Simulation summary

1. monoclinic LaSbS2Br2 (space group P2_1/c, #14), V_Br defect, Wyck. 4e, frac. coords [0.42, 0.12, 0.37]: r2SCAN+rVV10 with HSE06 band edges (remark: further charges may be stable) transition level above valence band (+1/0) 2.21 eV, transition level below conduction band (+1/0) 0.77 eV, transition level above valence band (0/-1) 2.35 eV, transition level below conduction band (0/-1) 0.64 eV
2. AlN, O_N–N_i: DFT-HSE06 (remark: O_N–N_i(-2) has rearranged away from the named sites) transition level above valence band (0/-2) 3.33 eV, transition level below conduction band (0/-2) 2.27 eV
3. hexagonal Mg2Ti3O8 (space group P6_3mc, #186), V_O defect, on the 6c site with fractional coordinates (0.16, 0.84, 0.27): r2SCAN with HSE06 band edges (remark: further charges may be stable) transition level above valence band (+2/+1) 3.38 eV, transition level below conduction band (+2/+1) 1.01 eV
4. monoclinic Bi2WO4(TeO3)2 (space group C2/c, #15), V_Te defect: r2SCAN+rVV10 with HSE06 band edges (remark: further charges may be stable) transition level above valence band (+2/+1) 0.42 eV, transition level below conduction band (+2/+1) 3.48 eV, transition level above valence band (+1/0) 1.20 eV, transition level below conduction band (+1/0) 2.71 eV, transition level above valence band (0/-4) 1.61 eV, transition level below conduction band (0/-4) 2.29 eV
5. orthorhombic Si2(CN2)N2 (space group Aea2, #41), As_Si defect: r2SCAN with HSE06 band edges (remark: further charges may be stable) transition level above valence band (0/-1) 2.60 eV, transition level below conduction band (0/-1) 3.17 eV
6. roterbärite (BiCuPdSe3), Mg_Cu defect: DD-RSH-CAM (remark: further charges may be stable) transition level above valence band (+1/0) 1.03 eV, transition level below conduction band (+1/0) 0.00 eV
7. Sn(SO3)2 (space group P21/c), Er on Sn's site: r2SCAN with HSE06 band edges (remark: further charges may be stable; 4f levels left out) transition level above valence band (0/-1) 1.97 eV, transition level below conduction band (0/-1) 2.41 eV
8. CuAu-I-type GaSb0.5As0.5, Si_Ga defect: r2SCAN+rVV10 with HSE06 band edges transition level above valence band (+1/0) 0.66 eV, transition level below conduction band (+1/0) 0.00 eV
9. monoclinic HfO2 (space group P2_1/c, #14), Cu_Hf defect: DD-RSH-CAM (remark: further charges may be stable) transition level above valence band (+1/-2) 1.83 eV, transition level below conduction band (+1/-2) 5.04 eV, transition level above valence band (-2/-3) 5.74 eV, transition level below conduction band (-2/-3) 1.13 eV
10. bixbyite In2O3 (space group Ia-3), Sn on In's site next to a vacancy of In: DFT-HSE06 (remark: the host may rearrange around Sn_In–v_In(+2); the host may rearrange around Sn_In–v_In(+1)) transition level above valence band (+2/+1) 0.58 eV, transition level below conduction band (+2/+1) 2.02 eV
11. cubic ordered Mg0.25Cd0.75Te (space group P-43m, #215), In_Cd defect: DFT-HSE06 (remark: further charges may be stable) transition level above valence band (+1/0) 1.98 eV, transition level below conduction band (+1/0) 0.02 eV
12. orthorhombic SrHfO3 (space group Pnma, #62), Cl_O defect, on the 4c site with fractional coordinates (0.48, 0.25, 0.57): r2SCAN with HSE06 band edges transition level above valence band (+1/0) 5.85 eV, transition level below conduction band (+1/0) 0.01 eV